Calculated properties

Calculations on orthorhombic B<sub>4</sub>HoV [#55] with r²SCAN yield an energy above the convex hull of 0.0 meV atom⁻¹, a DOS(E<sub>F</sub>) of 0.17 per eV per atom, an unrenormalised electronic heat capacity coefficient of 2.34 mJ/(mol K²) and a density ρ of 7.26 g cm⁻³.
With r²SCAN, we obtain for orthorhombic Ag<sub>6</sub>In<sub>6</sub>Y [#71] an energy above the convex hull of 1 meV atom⁻¹, a cohesive energy E<sub>c</sub> of 2.95 eV/atom, a DOS(E<sub>F</sub>) of 0.29 per eV per atom, an unrenormalised electronic heat capacity coefficient of 9.0 mJ/(mol K²) and a density ρ of 8.75 g cm⁻³.